{"compound": "Cd3Te2Se", "space_group": "Cc", "method": "r2SCAN+rVV10 and r2SCAN", "strongest infrared line [cm-1]": 142, "strongest infrared line's intensity [km/mol]": 162, "total infrared intensity [km/mol]": 826, "highest polar longitudinal frequency [cm-1]": 191}
{"compound": "silver nitrite", "space_group": "Imm2", "method": "r2SCAN+rVV10 and r2SCAN", "strongest infrared line [cm-1]": 1240, "strongest infrared line's intensity [km/mol]": 1487, "total infrared intensity [km/mol]": 1705, "highest polar longitudinal frequency [cm-1]": 1350}
{"compound": "Cu2ZnSiTeS3", "space_group": "Cm", "method": "r²SCAN", "strongest infrared line [cm-1]": 443, "strongest infrared line's intensity [km/mol]": 563, "total infrared intensity [km/mol]": 2182, "highest polar longitudinal frequency [cm-1]": 501}
{"compound": "CaLaFeTaO6", "space_group": "Pc", "method": "r2SCAN+U and HSE06", "strongest infrared line [cm-1]": 333, "strongest infrared line's intensity [km/mol]": 1229, "total infrared intensity [km/mol]": 10201, "highest polar longitudinal frequency [cm-1]": 765}